Computed values

r2SCAN predicts that Li2CdSiO4 in Pmn2_1, no. 31 (at a temperature of 300 K) has a lattice thermal conductivity along the a axis within a single 100 nm grain of 5.5 W/m·K, a single-grain lattice thermal conductivity κ_l (b axis, 100 nm grain) of 2.5 W/m·K and a phonon thermal conductivity in the c direction inside one 100 nm grain of 3.9 W/m·K.

r2SCAN predicts that Sr2CuZnO2Se2 in P3m1, no. 156 (at a temperature of 300 K) has a lattice thermal conductivity along the a axis within a single 100 nm grain of 3.6 W/m·K, a single-grain lattice thermal conductivity κ_l (b axis, 100 nm grain) of 3.6 W/m·K and a phonon thermal conductivity in the c direction inside one 100 nm grain of 1.2 W/m·K.